MnSb₂F₁₂ (space group P1̄), (010) face, terminated by a half layer of F over Sb, a half layer of F and Mn, from the bulk band edges | HSE06 | surface electron affinity 5.80 eV
Zn₂Te₃O₈ (space group C2/c), (001) face, terminated by O over Te, from the bulk band edges | HSE06 | surface electron affinity 1.92 eV